DFT results

orthorhombic Au<sub>3</sub>Pt<sub>2</sub>Ca<sub>8</sub> (Cmmm, No. 65)
functional: r²SCAN
E<sub>hull</sub>: 56 meV per atom
atomization energy per atom: 3.69 eV atom⁻¹
DOS at the Fermi level: 0.54 per eV per atom
bare electronic specific heat coefficient γ: 16.5 mJ/(mol K²)
mass density: 6.11 g cm⁻³
SOC-corrected formation energy: -0.742 eV atom⁻¹

orthorhombic Al<sub>4</sub>Sc<sub>3</sub>Y (Pmma, No. 51)
functional: r²SCAN
E<sub>hull</sub>: 32 meV per atom
atomization energy per atom: 4.27 eV atom⁻¹
DOS at the Fermi level: 0.55 per eV per atom
bare electronic specific heat coefficient γ: 10.24 mJ/(mol K²)
mass density: 3.39 g cm⁻³